Computed values

| crystal | space group | case | method | remark | result | lab value |
|---|---|---|---|---|---|---|
| GaBAs₂ | R3m, no. 160 | - | revPBE | - | ΔHf 0.04 eV atom⁻¹ | - |
| Ga₃P₂As(112̄0) surface | P3m1, no. 156 | film thickness 5.8 Å | MS2 | - | E_vac − E_CBM 5.05 eV | - |
| ZnMg₃Na₄As₄ | I4̄2m, no. 121 | - | PET-OMAD-S (machine-learned potential) | - | ΔHf -0.57 eV atom⁻¹ | - |
| CuIr₂Os₃ | P6̄m2, no. 187 | - | r²SCAN | - | theoretical density 20.43 g/cm^3; atomization energy per atom 7.05 eV atom⁻¹; D(EF) 0.72 per eV per atom | - |
| TlYbF3 | Pm-3m | - | HSE | - | net spin moment 0.02 Bohr magnetons per atom | - |
| AsF₅ | P6₃/mmc, no. 194 | - | rev-vdW-DF2 | - | theoretical density 3.10 g/cm^3; energy relative to competing phases -195 meV atom⁻¹ | - |
| Ca₂BaBr₆ | Pbcn, no. 60 | - | r²SCAN+rVV10 | - | volume 33.8 Å3/atom | - |
| TcLuB₂ | Pnma, no. 62 | - | r²SCAN | - | ΔHf -0.69 eV atom⁻¹ | - |
| Ta2VN3 | P-6m2 | - | r²SCAN | - | modulus of rigidity (Hill average) 253.7 GPa; E_Hill 612.8 GPa; single-crystal elastic constant C11 658.4 GPa; single-crystal elastic constant C12 198.0 GPa; single-crystal elastic constant C13 141.5 GPa; single-crystal elastic constant C33 881.7 GPa | - |
| Ba2Sb3 | Immm | - | r²SCAN+rVV10 | - | solar absorptance of a flat surface 52 %; plasmonic FOM (−Re ε/Im ε) at 1550 nm 0.19; spectral reflectance at 1550 nm 48 %; daylight transmittance at a film thickness of 10 nm 36 %; absolute reflectance anisotropy between polarizations at 1550 nm 55 points; ratio of the second-largest to the largest principal plasma energy 0.49 | - |
| K2GeSi3O9 | P63/m | - | HSE | - | calculated electronic band gap 6.29 eV | - |
| SnLi₂GeS₄ | Ama2, no. 40 | - | r²SCAN+rVV10 | - | ΔHf -0.88 eV atom⁻¹ | - |
| MnNiRb₂Cl₆ | P4/mmm, no. 123 | transition: Néel | PBE force theorem, mean field | - | T_N (MFA, magnetic force theorem) 701 K | - |
| BeCaO₂ | P3₁21, no. 152 | - | r²SCAN | - | bulk modulus K 144 GPa | - |
| ErRhGe | Pnma | - | r²SCAN | 4f moments left out | net spin moment 0.00 Bohr magnetons per atom | - |
| Cd₂CaAs₂ | P3̄m1, no. 164 | - | r²SCAN | - | harmonic average of the effective mass of holes over crystal directions 0.139 m₀ | - |
| VOCl2 | Imm2 | - | r²SCAN+U+rVV10 | - | maximum atomic magnetic moment μ_max 0.72 μB; net magnetization 0.00 T; energetic preference for ferromagnetism over the lowest-lying alternative ordering -2 meV per magnetic atom | - |
| 2H-ZnSe | - | - | GGA-PBEsol | - | lowest zone-center optical phonon frequency (negative if imaginary) 53.29 cm⁻¹; direction-averaged lattice contribution to the thermal conductivity at room temperature 16.23 W/m-K; basal-plane (⊥ c) lattice thermal conductivity at room temperature 15.91 W/m-K; lattice contribution to the c-axis thermal conductivity at room temperature 16.86 W/m-K; mean κ_lat of the monoisotopic crystal at room temperature 16.95 W/m-K | ZnSe (F-43m): thermal conductivity 0.19 W/(cm K) (298 K); ZnSe (cubic, F-43m): thermal conductivity 18 W/(m K) (single crystal); ZnSe (sphalerite, F-43m): thermal conductivity 19 W/(m K) |
| Mo₂AlNaO₈ | P3̄m1, no. 164 | - | r²SCAN | - | bulk modulus K 59 GPa | - |
| MoNaO₃ | Pnma, no. 62 | - | r²SCAN | - | net spin moment 0.00 Bohr magnetons per atom | - |
| Be₄KSbO₇ | P6₃mc, no. 186 | - | r²SCAN | - | theoretical density 4.42 g/cm^3; energy relative to competing phases -23 meV atom⁻¹; atomization energy per atom 5.50 eV atom⁻¹ | - |
| TaTiGe₂ | P4mm, no. 99 | - | PET-MAD-S 1.6 (machine-learned potential) | - | lowest zone-center optical phonon frequency (negative if imaginary) 112.6 cm⁻¹ | - |
| tetragonal PdO | - | P = 15 GPa | PET-OMAD-S (machine-learned potential) | - | modulus of rigidity (Hill average) 29.03 GPa; E_Hill 83.64 GPa; single-crystal elastic constant C11 276.4 GPa; single-crystal elastic constant C12 154.9 GPa; single-crystal elastic constant C13 255.2 GPa; single-crystal elastic constant C33 465.6 GPa | - |
| FeCr2Se4 | C2/m | - | HSE | - | calculated minimum direct band gap 1.76 eV | - |
| NaI | Fm-3m | - | r²SCAN | - | optical dielectric constant calculated with r2SCAN 3.16 | electronic permittivity 2.91 (NaCl type) |
| LuSeF | P6₃/mmc, no. 194 | - | HSE | - | calculated electronic band gap 2.72 eV | - |
| MgMoN2 | P63/mmc | - | time-dependent LDA | - | energy of the dominant peak in the electron energy-loss spectrum from time-dependent DFT 25.5 eV | - |
| VO₄Cl | P2₁, no. 4 | - | r²SCAN+rVV10 | - | wavenumber of the softest optical phonon 75 cm⁻¹; maximum phonon frequency ω_max at Γ (with NAC) 1019 cm⁻¹; summed width of the hyperbolic frequency windows 495 cm⁻¹; lowest polar phonon frequency 109 cm⁻¹ | - |
| BeNiCo₃B₃ | Pm, no. 6 | - | GGA-PBEsol | - | volume 7.8 Å3/atom | - |
| cubic Ag₃PO₄ | - | - | mBJ | - | calculated mBJ band gap indirectness (E_dir − Eg) 0.12 eV | - |
| VTaO₅ | Pm, no. 6 | P = 6 GPa | GGA-PBE | - | harmonic average of the effective mass of holes over crystal directions 1.734 m₀ | - |
| LaB₆ | Pm3̄m, no. 221 | ε_biax = -2.4% in the (001) plane | GGA-PBEsol | - | ρ(300 K) 5.6 μΩ-cm | unstrained LaB6 (simple cubic, CsCl-type, Pm-3m): resistivity 15 μΩ cm (293 K) |